{"compound": "NiCu2", "space_group": "I4/mmm", "system": "-0.8% uniaxial strain along [110]", "method": "MEAM (force field)", "lowest optical phonon at the zone centre (negative if imaginary) [cm⁻¹]": 137.0}
{"compound": "LuScB2O6", "space_group": "R-3", "system": "+1% uniaxial strain along [0001], other dimensions held", "method": "CAM-B3LYP", "lowest optical phonon at the zone centre (negative if imaginary) [cm⁻¹]": 143.0}
{"compound": "Ag2InAlO2Se2", "space_group": "P1", "method": "PBEsol", "remark": "doubtful: it relaxed to a cell whose proportions differ from the given one's by over 8%", "lowest optical phonon at the zone centre (negative if imaginary) [cm⁻¹]": 40.00}
{"compound": "Ga4BSb5", "space_group": "R3m", "system": "on the lattice of Al4BSb5", "method": "r2SCAN", "lowest optical phonon at the zone centre (negative if imaginary) [cm⁻¹]": 36.93}
{"compound": "Fr2CsH3", "space_group": "I4/mmm", "method": "PET-MAD-S 1.6 (machine-learned potential)", "lowest optical phonon at the zone centre (negative if imaginary) [cm⁻¹]": 24.07}
{"compound": "HfPt2", "space_group": "I4/mmm", "method": "PET-MAD-S 1.6 (machine-learned potential)", "lowest optical phonon at the zone centre (negative if imaginary) [cm⁻¹]": 84.20}
{"compound": "Ta3NbN4", "space_group": "Pmm2", "method": "SevenNet-0 (machine-learned potential)", "lowest optical phonon at the zone centre (negative if imaginary) [cm⁻¹]": 113.0}
{"compound": "InAlWO6", "space_group": "P-31c", "system": "+3% biaxial strain in the (0001) plane", "method": "PBEsol", "lowest optical phonon at the zone centre (negative if imaginary) [cm⁻¹]": 98.94, "mean electronic relative permittivity": 5.263, "long-wavelength refractive index (mean over directions)": 2.294, "birefringence (extraordinary less ordinary index)": -0.163}
{"compound": "BaMnAs", "space_group": "P4/nmm", "method": "r²SCAN+D3(BJ)", "remark": "doubtful: it relaxed to a cell whose proportions differ from the given one's by over 8%", "lowest optical phonon at the zone centre (negative if imaginary) [cm⁻¹]": 58.27}
{"compound": "CrGe4", "space_group": "Im-3m", "method": "LDA", "lowest optical phonon at the zone centre (negative if imaginary) [cm⁻¹]": -34.86}
{"compound": "ScSeCl", "space_group": "F-43m", "method": "SevenNet-0+D3(BJ) (machine-learned potential)", "lowest optical phonon at the zone centre (negative if imaginary) [cm⁻¹]": 129.3}
{"compound": "Hg2SeTe", "space_group": "I-42d", "method": "r2SCAN", "lowest optical phonon at the zone centre (negative if imaginary) [cm⁻¹]": 13.99}
{"compound": "Cd3Zn2Te5", "space_group": "R3m", "system": "+1.5% uniaxial strain along [11-20]", "method": "r2SCAN", "lowest optical phonon at the zone centre (negative if imaginary) [cm⁻¹]": 22.34}
{"compound": "P4Se3", "space_group": "Pnma", "method": "HSE06+D3(BJ)", "lowest optical phonon at the zone centre (negative if imaginary) [cm⁻¹]": 27.18}
{"compound": "InNi2Sn", "space_group": "P4/mmm", "method": "PBEsol", "lowest optical phonon at the zone centre (negative if imaginary) [cm⁻¹]": 40.69}
{"compound": "NbAu5", "space_group": "Cmmm", "method": "MACE-MPA-0 (machine-learned potential)", "remark": "doubtful: it relaxed to a cell whose proportions differ from the given one's by over 8%", "lowest optical phonon at the zone centre (negative if imaginary) [cm⁻¹]": 52.50}